DFT results

compound & space group & system & functional & E_strain [meV per atom] & mean in-plane stress σ_∥ (positive = tensile) [GPa] \\
\hline
B2 PdCu & - & (110) biaxial strain, ε = +3% & MEAM (force field) & 15.13 & 5.821 \\
2H-SiC & P63mc & +1.6% biaxial strain in the (0001) plane, other dimensions held & DFT-PBEsol & 9.697 & 9.140 \\